First-principles data

Crystal & Space group & Functional & Remark & Result \\
\hline
RbSnSbI6 & P312 & r2SCAN+rVV10 & - & energy above hull (E$_{hull}$) 49 meV/atom; cohesive energy E$_{c}$ 2.44 eV atom⁻¹; crystal density 4.32 g/cc; formation energy with SOC -0.668 eV atom⁻¹ \\
GaAl$_{3}$Au$_{2}$Ti$_{2}$ & #69 & PBEsol & - & ΔH$_{f}$ -0.53 eV atom⁻¹ \\
double perovskite bismuth nickel manganese oxide & #14 & r2SCAN+U & - & 11 component of the elastic stiffness tensor in Voigt notation 278 GPa; 12 component of the elastic stiffness tensor in Voigt notation 124 GPa; 13 component of the elastic stiffness tensor in Voigt notation 123 GPa; 22 component of the elastic stiffness tensor in Voigt notation 164 GPa; 23 component of the elastic stiffness tensor in Voigt notation 82.1 GPa; 33 component of the elastic stiffness tensor in Voigt notation 259 GPa \\
NdCeLi$_{2}$Se$_{4}$ & #10 & r2SCAN+rVV10 & 4f levels left out & energy above hull (E$_{hull}$) 13 meV/atom; crystal density 5.15 g/cc; net magnetic moment excluding Nd 4f moments 0.00 μB per formula unit \\